## MoHfGe (space group No. 62)
SevenNet-0 (machine-learned potential) results
volume of the conventional unit cell (12 atoms): 208.2 Å³
volume per atom: 17.35 Å³

## InCo6Ti5 (space group No. 65)
r²SCAN results
unit-cell volume: 325.9 Å³
number of formula units Z: 2
volume per atom: 13.58 Å³

## AlAu6Pd (space group No. 123)
EAM (force field) results
cell volume (8 atoms): 133.5 Å³

## Mg2Pt4AlGa3 (space group Fmm2)
PET-MAD-S 1.6 (machine-learned potential) results
unit-cell volume: 1343 Å³
number of formula units Z: 8

## SnHfSe2Te2 (space group No. 156)
r²SCAN+rVV10 results
unit-cell volume: 173.3 Å³
number of atoms in the cell: 6

## Ca2OsH6 (space group Fm-3m)
MACE-MPA-0 (machine-learned potential) results
cell volume (36 atoms): 383.1 Å³
volume per atom: 10.64 Å³

## MnCaBaS3 (space group No. 62)
r²SCAN results
unit cell volume: 587.0 Å³
number of formula units Z: 4

## V2Nb2CN3 (space group No. 156)
r²SCAN+SOC results
cell volume V: 79.05 Å³
number of atoms in the cell: 8

## La2AsN (space group No. 74)
r²SCAN results
unit-cell volume (Z = 8): 772.6 Å³

## Ni2B (space group No. 140)
GGA-PBEsol results
cell volume (12 atoms): 101.9 Å³

## IrAs3 (space group No. 204)
vdW-DF3-opt2 results
volume of the conventional unit cell: 624.0 Å³
number of atoms in the cell: 32

## PtMgI6 (space group No. 162)
optB86b-vdW results
cell volume: 291.0 Å³
number of formula units Z: 1